## LiAuF2 (space group R-3m)
r2SCAN results
volume: 11.9 Å³ per atom

## Hg5S2Se2Te (space group R3m)
HISS results
volume: 28.5 Å³ per atom

## Ca8InN4 (space group R-3m)
r2SCAN results
volume: 26.1 Å³ per atom

## SrCa4Ag5 (space group P4/mmm)
r2SCAN results
volume: 26.0 Å³ per atom

## V2ZnSn2 (space group P3m1)
r2SCAN results
volume: 19.4 Å³ per atom

## TlPu3Br8 (space group R-3m)
r2SCAN+U results
volume: 43.7 Å³ per atom

## MoCr3Pd12 (space group P4/mmm)
r2SCAN results
volume: 14.8 Å³ per atom

## NbV5C4 (space group P4/m)
HSE06 results
volume: 9.6 Å³ per atom

## Y3SbSe2 (space group Immm)
HSEsol results
volume: 25.0 Å³ per atom

## CeSc2I6 (space group C2/m)
r2SCAN+rVV10 results
volume: 35.7 Å³ per atom

## Nb2Te9 (space group P-1)
r2SCAN+rVV10 results
volume: 32.9 Å³ per atom